Computed values

When Sc2AlN [C2/c] is calculated with r2SCAN meta-GGA, the unit-cell volume (Z = 12) is 774.2 Å³ and the volume per atom is 16.13 Å³. When NaLiTa2S6 [R3] is calculated with DFT (PBEsol), the cell volume V (hexagonal axes) is 594.6 Å³ and the number of atoms in the cell is 30. We ran DFT (PBEsol) on Mn2Ga5 [P4/mbm] and found that its cell volume V (14 atoms) is 200.8 Å³. We ran r2SCAN meta-GGA on Mo2Si [I4/mcm] and found that its cell volume is 173.2 Å³ and its number of formula units Z is 4. When Hf3Rh5 [Pbam] is calculated with r2SCAN meta-GGA, the volume of the unit cell (Z = 2) is 257.8 Å³. When Pt2In3Pb [Pn-3m] is calculated with DFT (PBEsol), the cell volume V (Z = 2) is 270.0 Å³. When Re3Si4 [I4/mmm] is calculated with r2SCAN meta-GGA, the conventional cell volume is 181.8 Å³, the number of formula units Z is 2 and the volume per atom is 12.99 Å³. We ran DFT (PBEsol) on double perovskite Sr2AlTaO6 [Fm-3m] and found that its volume of the unit cell (40 atoms) is 469.0 Å³ and its volume per atom is 11.72 Å³. When Mg6S3SeTe2 [P3m1] is calculated with PW91, the volume of the unit cell is 330.9 Å³ and the number of formula units Z is 1. When celestine (SrSO4) [Pnma] is calculated with r2SCAN+rVV10, the cell volume V is 302.2 Å³, the number of atoms in the cell is 24 and the volume per atom is 12.59 Å³. We ran TM on Pt2CuGa [Pmmm] and found that its unit cell volume is 55.10 Å³, its number of formula units Z is 1 and its volume per atom is 13.78 Å³. We ran rSCAN on Mg2AuGe [F-43m] and found that its unit cell volume (16 atoms) is 298.4 Å³. When Ca5Bi3O [Fmmm] is calculated with HSE06 hybrid DFT, the unit cell volume (Z = 8) is 2064 Å³. When AuCu3-type ScIn3 [Pm-3m] is calculated with DFT (PBEsol), the volume of the unit cell is 88.33 Å³ and the number of formula units Z is 1. When MgMn2WO6 [P2_1/c] is calculated with r2SCAN+U, the unit cell volume (Z = 2) is 214.4 Å³. We ran DFT (PBEsol) on BaCaZn [C2/m] and found that its volume of the conventional unit cell is 438.7 Å³ and its number of atoms in the cell is 12. When BiScS3 [R3c] is calculated with r2SCAN meta-GGA, the cell volume V (hexagonal axes) is 720.3 Å³ and the number of formula units Z is 6. When Pt5InAs [P4/mmm] is calculated with DFT (PBE), the volume of the conventional unit cell (Z = 1) is 117.8 Å³. We ran r2SCAN meta-GGA on Ti6CuAgN2 [Pmmn] and found that its cell volume (Z = 2) is 273.0 Å³ and its volume per atom is 13.65 Å³. We ran DFT-LDA on Sr6ZnAl [Cmmm] and found that its cell volume V is 586.2 Å³ and its number of formula units Z is 2. When Sn2GePb5 [Cmm2] is calculated with HSE06 hybrid DFT, the unit cell volume is 599.1 Å³ and the number of formula units Z is 2. When TiNbAl6 [Cmmm] is calculated with r2SCAN meta-GGA, the volume of the conventional unit cell is 251.5 Å³ and the number of formula units Z is 2. When Cd2SSe [P3m1] is calculated with AM05, the unit cell volume (4 atoms) is 108.6 Å³ and the volume per atom is 27.14 Å³. When NbMn [Cmmm] is calculated with DFT (PBEsol), the unit cell volume is 56.12 Å³ and the number of atoms in the cell is 4.